Simulation summary

HfY₂SrSe₆ (C2/m) | r2SCAN+rVV10 | magnetic moment 0.00 μB/formula unit
Sn₂ZnAgTa₂TiGe (P4) | r²SCAN | magnetic moment 0.21 μB/formula unit
TcNb (Fd-3m) | r²SCAN | magnetic moment 0.00 μB/formula unit
BiMnLaO₆ (P312) | PBEsol (remark: not the ground state) | magnetic moment 3.00 μB/formula unit
In₂ScNa₃S₆ (C2/m) | r²SCAN | magnetic moment 0.00 μB/formula unit
SrLa23V7BO48 (Pm) | HSE06 (remark: the magnetic order is undecided) | magnetic moment 13.00 μB/formula unit
CoPdNi2 (P3m1) | r²SCAN (remark: another spin order may be lower) | magnetic moment 3.81 μB/formula unit
Rb2AgInSb2 (Ibam) | r2SCAN+rVV10 | magnetic moment 0.00 μB/formula unit
Fe2HfSe4 (P-1) | r2SCAN+rVV10 | magnetic moment 0.1 μB/formula unit
W₄Nb₂Ta₇NaSe₂ (P4/mmm) | r²SCAN | magnetic moment 0.00 μB/formula unit
Sn₄Ni₂Sr₃O₁₄ (C2) | r²SCAN (remark: another spin order may be lower) | magnetic moment 2.00 μB/formula unit
WKO₃ (Pm-3m) | r²SCAN | magnetic moment 0.00 μB/formula unit
Cu₁₉Ni₇Co₂ (P4mm) | PBE (remark: another spin order may be lower) | magnetic moment 4.17 μB/formula unit
Nb₂LaO₆ (Cmmm) | r²SCAN (remark: the magnetic order is undecided) | magnetic moment 0.51 μB/formula unit
ZrCaB₂O₆ (C2/m) | r2SCAN+rVV10 | magnetic moment 0.00 μB/formula unit
Al₂Ag₂Co (R3m) | HSE06 (remark: another spin order may be lower) | magnetic moment 1.92 μB/formula unit